{"compound": "orthorhombic SnS(011)", "space_group": "Pnma", "system": "outermost layer S, subsurface Sn", "method": "r2SCAN+rVV10", "tensile surface stress averaged over directions [N/m]": 0.2}
{"compound": "tetragonal Nb3B2(100)", "space_group": "P4/mbm", "system": "outermost layer Nb, subsurface B", "method": "r²SCAN", "tensile surface stress averaged over directions [N/m]": 2.2}
{"compound": "orthorhombic Y3Ga5(110)", "space_group": "Pnma", "system": "outermost layer Ga, subsurface half a layer of Ga, Ga and YGa", "method": "r²SCAN", "tensile surface stress averaged over directions [N/m]": 1.0}
{"compound": "orthorhombic ordered W0.25Mo0.75(011)", "space_group": "Immm", "system": "outermost layer half a layer of Mo, subsurface Mo and W", "method": "r²SCAN", "tensile surface stress averaged over directions [N/m]": 3.6}
{"compound": "orthorhombic CaIrSn2(001)", "space_group": "Cmcm", "system": "outermost layer Sn, subsurface CaIr", "method": "r²SCAN", "tensile surface stress averaged over directions [N/m]": 0.5}
{"compound": "trigonal Zr2TiC3(10-12)", "space_group": "P-3m1", "system": "outermost layer Zr2TiC3, subsurface Zr2TiC3", "method": "r²SCAN", "tensile surface stress averaged over directions [N/m]": 3.2}
{"compound": "monoclinic ordered Ca3Sb1.5P0.5(010)", "space_group": "P2_1/c", "system": "outermost layer Ca, subsurface Ca and CaSb", "method": "r2SCAN+rVV10", "tensile surface stress averaged over directions [N/m]": -0.2}
{"compound": "monoclinic Ca2V3O8(100)", "space_group": "C2/m", "system": "outermost layer Ca, subsurface 4 O", "method": "r2SCAN+U", "tensile surface stress averaged over directions [N/m]": -1.1}
{"compound": "tetragonal Ta2Ge(101)", "space_group": "I4/mcm", "system": "outermost layer Ta, subsurface Ge", "method": "r²SCAN", "tensile surface stress averaged over directions [N/m]": 1.5}
{"compound": "tetragonal VAuAl(001)", "space_group": "P4/nmm", "system": "outermost layer Au, subsurface Al", "method": "r²SCAN", "tensile surface stress averaged over directions [N/m]": 0.0}
{"compound": "zinc-blende Ge0.5Si0.5(110)", "space_group": "F-43m", "system": "outermost layer GeSi, subsurface GeSi", "method": "r²SCAN", "tensile surface stress averaged over directions [N/m]": 0.5}
{"compound": "monoclinic BiAsSe(110)", "space_group": "C2/m", "system": "outermost layer Se, subsurface BiAs", "method": "r2SCAN+rVV10", "tensile surface stress averaged over directions [N/m]": 1.1}
{"compound": "orthorhombic TaRhP(210)", "space_group": "Pnma", "system": "outermost layer P, subsurface Ta", "method": "r²SCAN", "tensile surface stress averaged over directions [N/m]": 2.7}
{"compound": "Pr11Ni4In9", "space_group": "Cmmm", "system": "(100) surface, ending in 2 Pr over Pr", "method": "r²SCAN", "tensile surface stress averaged over directions [N/m]": 0.2}
{"compound": "hexagonal YAuSi(10-12)", "space_group": "P6_3/mmc", "system": "outermost layer AuSi, subsurface 2 Y", "method": "r²SCAN", "tensile surface stress averaged over directions [N/m]": 0.9}
{"compound": "tetragonal FeIr4(101)", "space_group": "I4/m", "system": "outermost layer half a layer of Fe, subsurface Ir", "method": "r²SCAN", "tensile surface stress averaged over directions [N/m]": 1.6}